We ran DFT-PBEsol on wurtzite lanthanum nitride and found that its unit cell volume is 85.22 Å³, its number of formula units Z is 2 and its volume per atom is 21.31 Å³.